Computed values

Calculations on YAlC (yttrium aluminum carbide) (Cmcm, orthorhombic) with r²SCAN+rVV10 yield an average on-site force constant of Y of 180 N/m, an average on-site force constant of Al of 153 N/m and an average on-site force constant of C of 185 N/m.
Calculations on CaCoIr2Ga4 intermetallic (R-3m, rhombohedral) with r²SCAN (remark: metallic, and in good metals electrons carry most of the heat) yield a ratio of bulk to shear moduli (K/G) of 2.12, a longitudinal acoustic velocity of 4.17 km/s, a v_t of 2.25 km/s, an average speed of sound of 2.51 km/s, a T_D of 293 K and a κ_min of 0.74 W/mK.
With r²SCAN+rVV10, we obtain for Rb2SrCeS4 (P2/m) a m_e* along b of 10 m₀.
Calculations on Nd2O2S(01-11) (P-3m1) covered by WTe2(001) (Pmn21) with r²SCAN+rVV10 with HSE06 band edges (remark: this method failed a lab check: a barrier's change between two metals on one substrate; 4f levels left out) yield an n-type Schottky barrier height of 2.70 eV and a p-type Schottky barrier height of 1.19 eV.
Calculations on MnFe2Ru (F-43m) with r²SCAN yield an average volume per atom of 13 Å3/atom.
With r²SCAN, we obtain for ZnIn2S4 (I-42m) a ratio of bulk to shear moduli (K/G) of 1.86, a longitudinal acoustic velocity of 4.05 km/s, a v_t of 2.27 km/s, an average speed of sound of 2.53 km/s, a T_D of 259 K and a κ_min of 0.57 W/mK.
With HSE06+SOC, we obtain for the interface of InAlN (12.5% In) with AlGaN (25% Al), pseudomorphic on GaN(0001) a barrier height for electrons going from the first layer to the second layer of -0.354 eV, a calculated band gap of the first layer of 4.34 eV and a calculated band gap of the second layer of 3.68 eV.
With HSE06, we obtain for Rb2NbI5Br (I4mm, tetragonal) a largest absolute integrated magnetization in any Nb atomic sphere of 0.69 μ_B.